Compound & Space group & Method & Result \\
\hline
rock-salt AgBr & #225 & DFT-PBEsol & cell volume (8 atoms) 182.9 Å³ \\
ordered ZnIn$_{0.5}$Al$_{1.5}$O$_{4}$ & #8 & DFT-r2SCAN & cell volume (28 atoms) 292.2 Å³ \\
sodium lanthanum silver oxide NaLa$_{4}$AgO$_{8}$ & #53 & DFT-r2SCAN & cell volume (Z = 2) 429.0 Å³ \\
vacancy-ordered double perovskite Cs$_{2}$WCl$_{6}$ & #225 & PET-OMAD-S (machine-learned potential) & cell volume (Z = 4) 1036 Å³ \\
K-Sr-Pd-Ag compound KSrPdAg & #38 & OFR2 & cell volume 234.9 Å³; number of atoms in the cell 8 \\
naquite (FeSi) & - & DFT-PBEsol & cell volume 85.36 Å³; number of formula units Z 4; volume per atom 10.67 Å³ \\
Y-Zn-Ga compound Y$_{4}$Zn$_{3}$Ga & #166 & DFT-r2SCAN & cell volume (hexagonal axes, Z = 3) 544.2 Å³ \\
magnesium cadmium mercury telluride Mg$_{2}$CdHgTe$_{4}$ & #6 & DFT-r2SCAN & cell volume 278.1 Å³; number of formula units Z 1; volume per atom 34.76 Å³ \\
barium lead vanadium oxide BaPbV$_{2}$O$_{6}$ & #107 & r2SCAN+U & cell volume (20 atoms) 273.6 Å³ \\
Pb$_{4}$S$_{2}$SeTe & #6 & rev-vdW-DF2 & cell volume 238.6 Å³; number of formula units Z 1 \\
Mn-Ni-Al-Ga compound Mn$_{2}$Ni$_{10}$Al$_{3}$Ga & #38 & DFT-PBEsol & cell volume 361.4 Å³; number of formula units Z 2; volume per atom 11.29 Å³ \\
indium vanadium oxide InVO$_{4}$ & #63 & DFT-PBEsol & cell volume 325.7 Å³; number of formula units Z 4 \\
Ni-Ga-Sn-Al compound Ni$_{2}$GaSnAl & #10 & SevenNet-l3i5 (machine-learned potential) & cell volume (Z = 2) 154.4 Å³ \\
Al$_{2}$CTe & #160 & DFT-PBE & cell volume (hexagonal axes, Z = 3) 234.9 Å³; volume per atom 19.58 Å³ \\
Zr-Ta-Cr compound ZrTa$_{3}$Cr$_{8}$ & #115 & PET-OMat-S (machine-learned potential) & cell volume (12 atoms) 169.7 Å³ \\
ordered Mg$_{0.5}$Hg$_{0.5}$Te & #160 & HSEsol & cell volume (hexagonal axes, 12 atoms) 401.8 Å³ \\
WMoGe$_{2}$Si$_{2}$ & #38 & MACE-MPA-0 (machine-learned potential) & cell volume 172.9 Å³; number of formula units Z 2; volume per atom 14.41 Å³ \\
Y-Pt-Ga compound YPtGa$_{6}$ & #123 & DFT-r2SCAN & cell volume (8 atoms) 147.0 Å³; volume per atom 18.37 Å³ \\
lanthanum yttrium titanium oxide LaYTi$_{2}$O$_{6}$ & #123 & DFT-PBEsol & cell volume 116.3 Å³; number of formula units Z 1 \\
calcium tungsten nitride Ca$_{3}$WN$_{3}$ & #176 & DFT-PBEsol & cell volume (14 atoms) 239.7 Å³ \\
beryllium lead arsenide BePbAs$_{2}$ & #160 & revTPSS & cell volume (hexagonal axes, 12 atoms) 282.2 Å³ \\
PbCu2TiS4 & P3121 & DFT-HSE06 & cell volume (Z = 3) 523.2 Å³ \\
Al-Os compound Al$_{13}$Os$_{4}$ & #12 & SCAN & cell volume 513.0 Å³; number of atoms in the cell 34 \\
titanium germanide Ti$_{5}$Ge$_{3}$ & #193 & r2SCANh & cell volume 253.9 Å³; number of formula units Z 2 \\